Simulation summary

* La₃Ir₃O₁₁ (Pn3̄, No. 201), Ir 4f, reference: iridium, in space group 225: DFT-r2SCAN binding energy E_B (E_F = 0) 61.08 eV, ΔBE 0.28 eV, core-level shift excluding final-state screening 0.40 eV, BE shift due to core-hole screening -0.12 eV
* 1T-ZrTe₂, Te 3d, reference: NiTe2, in space group 164: DFT-r2SCAN binding energy E_B (E_F = 0) 572.10 eV, ΔBE -0.52 eV, core-level shift excluding final-state screening -1.10 eV, BE shift due to core-hole screening 0.58 eV
* Li₂BaMg₂Si₂ (R3̄m, No. 166), Ba 3d, reference: barium, in space group 229: DFT-r2SCAN binding energy E_B (E_F = 0) 780.13 eV, ΔBE -0.37 eV, core-level shift excluding final-state screening -0.88 eV, BE shift due to core-hole screening 0.51 eV